SevenNet-0+D3(BJ) (machine-learned potential) gives gallium aluminum oxide (GaAlO3) (R-3) a unit-cell volume (hexagonal axes) of 277.5 Å³ and a number of atoms in the cell of 30.